TaFe2B (space group Cmcm)
functional: r²SCAN
formation enthalpy: -0.4 eV/atom

Cu7GaAl4 (space group P-1)
functional: r²SCAN
electron occupation of the 3d subshell per copper atom: 9.7
occupied Cu 3d band center relative to the Fermi level: -3.86 eV
electron occupation of the 4s subshell per gallium atom: 1.2
occupied Ga 4s band center relative to the Fermi level: -7.46 eV
electron occupation of the 4p subshell per gallium atom: 2.8
occupied Ga 4p band center relative to the Fermi level: -4.29 eV

Cu16ZnGa6SnB8S32 (space group P-4)
functional: r²SCANh
formation enthalpy: -0.6 eV/atom

SrBr2·H2O(100) slab (space group Pnma), Br-terminated, with BrH beneath
functional: r²SCAN
calculated surface band gap: 5.03 eV

ScZrNiRu (space group F-43m)
functional: r²SCAN
Sc 3d PDOS at E_F (states/eV/Sc atom): 0.40
Zr 4d PDOS at E_F (states/eV/Zr atom): 0.66
Ni 3d PDOS at E_F (states/eV/Ni atom): 0.56
Ru 4d PDOS at E_F (states/eV/Ru atom): 0.35

AgZn2GaO4 (space group I-42m)
functional: r²SCAN
phonon contribution to the Helmholtz free energy (T = 50 K): 57 meV per atom
phonon contribution to the Helmholtz free energy (T = 100 K): 54 meV per atom
phonon contribution to the Helmholtz free energy (T = 200 K): 40 meV per atom
phonon contribution to the Helmholtz free energy (T = 298 K): 18 meV per atom
phonon contribution to the Helmholtz free energy (T = 600 K): -86 meV per atom
phonon contribution to the Helmholtz free energy (T = 1000 K): -280 meV per atom

CrMn2NiN (space group P-4m2)
functional: r²SCAN+SOC
Ni orbital moment for magnetization along the c axis: 0.007 μB
orbital moment μ_L of Ni for spins parallel to the a axis: 0.003 μB

K3MnO3 (space group P21/c)
functional: r²SCAN
theoretical density: 2.92 g/cm³
energy above the lowest-energy combination of other phases: -28 meV per atom
cohesive energy E_c: 3.76 eV/atom